Computed values

r2SCAN+U predicts that a neutral missing O atom in Fe2O3 [No. 206] (μ_O at the O-rich limit) has a net magnetic moment change Δμ of 0.0 μB.
r2SCAN+rVV10 gives La4GeBi2Se [No. 10] an absorption cross section per unit volume of a small sphere in water from 400 to 700 nm of 12 μm²/μm³ and an absorption cross section per unit volume of a small sphere in water from 700 to 1350 nm of 6.7 μm²/μm³.
DFT-r2SCAN gives Pd12PtSn3 [No. 123] a formation energy of -0.37 eV/atom.
DFT-r2SCAN predicts that KNaThF6 [No. 147] has a c_v at 298 K of 0.492 J/(g K).